Measurements on Pt on Ga2O3 (β) find a Schottky barrier for electrons of 1.04 eV (single crystal, (-201) face, 298 K, Pt/Au contact on bulk substrate, ideality factor 1.28, current-voltage). Within r²SCAN+rVV10 with HSE06 band edges, the Pt (111)/Ga2O3 (100) (β-gallia structure) interface is found to have an n-type Schottky barrier of 1.47 eV.
amorphous B0.6Mg0.4O1.3 on 4H-SiC was studied in r²SCAN with hybrid band edges (remark: a learned potential made the glass; this method failed a lab check: barrier for electrons), where its barrier height for electrons going from 4H-SiC to B0.6Mg0.4O1.3 equals 1.916 eV.
a monoclinic Pd5B2 (201)/tetragonal TeO2 (101) stack was studied in r²SCAN+rVV10 with HSE06 band edges (remark: this method failed a lab check: a barrier's change between two metals on one substrate), where its n-type Schottky barrier equals 1.87 eV and its p-type Schottky barrier equals 2.25 eV.
the 4H-SiC–amorphous Ca0.6Si0.4O1.4 interface was studied in r²SCAN with hybrid band edges (remark: a learned potential made the glass; this method failed a lab check: barrier for electrons), where its barrier height for electrons going from 4H-SiC to Ca0.6Si0.4O1.4 equals 0.87 eV.
Within r²SCAN+rVV10 with HSE06 band edges, a tetragonal NbRu (110)/trigonal SrMg2As2 (10-11) stack (remark: this method failed a lab check: a barrier's change between two metals on one substrate) is found to have an n-type Schottky barrier of 0.433 eV and a p-type Schottky barrier of 1.43 eV.
Within r²SCAN with HSE06 band edges, an Ir/CdTe (001) stack (remark: this method failed a lab check: a barrier's change between two contacts on one III–V crystal; this method failed a lab check: a barrier's change between two nitrides or other such compounds on Si or Ge) is found to have an n-type Schottky barrier of 0.58 eV and a p-type Schottky barrier of 0.66 eV.
a RuO2/GaN (0001) stack was studied in r²SCAN with HSE06 band edges (remark: this method failed its lab check), where its n-type Schottky barrier equals 0.99 eV and its p-type Schottky barrier equals 2.16 eV.
a Sn/BP (110) stack was studied in r²SCAN with HSE06 band edges (remark: this method failed a lab check: a barrier's change between two contacts on one III–V crystal; this method failed a lab check: a barrier's change between two nitrides or other such compounds on Si or Ge), where its n-type Schottky barrier equals 1.50 eV and its p-type Schottky barrier equals 0.44 eV.
the Cu (001)/Al2SiO5 (001) (andalusite type) interface was studied in r²SCAN+rVV10 with HSE06 band edges, where its n-type Schottky barrier equals 3.60 eV.
the W (110)/MgAl2O4 (001) (spinel type) interface was studied in r²SCAN+rVV10 with HSE06 band edges, where its n-type Schottky barrier equals 3.09 eV.
Within r²SCAN+rVV10 with HSE06 band edges, P6422 TaSi2(10-10) on P42/mnm SnO2(100) (remark: this method failed a lab check: a barrier's change between two metals on one substrate) is found to have an n-type Schottky barrier of 0.0260 eV and a p-type Schottky barrier of 2.83 eV.
a tetragonal MoSi2 (001)/orthorhombic GeS (100) stack was studied in r²SCAN+rVV10 with HSE06 band edges (remark: this method failed a lab check: a barrier's change between two metals on one substrate), where its n-type Schottky barrier equals 0.65 eV and its p-type Schottky barrier equals 1.04 eV.
a cubic LaSn3 (110)/orthorhombic perovskite YScO3 (001) stack was studied in r²SCAN+rVV10 with HSE06 band edges (remark: this method failed a lab check: a barrier's change between two metals on one substrate), where its n-type Schottky barrier equals 2.50 eV and its p-type Schottky barrier equals 3.80 eV.
a ScRh/Si (001) stack was studied in r²SCAN with HSE06 band edges (remark: this method failed its lab check), where its n-type Schottky barrier equals 0.27 eV and its p-type Schottky barrier equals 0.85 eV.
an orthorhombic Ta3S2 (010)/cubic HfPdSn (110) stack was studied in r²SCAN+rVV10 with HSE06 band edges (remark: this method failed a lab check: a barrier's change between two metals on one substrate), where its n-type Schottky barrier equals 0.27 eV and its p-type Schottky barrier equals 0.31 eV.
ZrSi on H-terminated diamond(001) was studied in r²SCAN with HSE06 band edges (remark: this method failed its lab check), where its n-type Schottky barrier equals 4.43 eV and its p-type Schottky barrier equals 0.87 eV.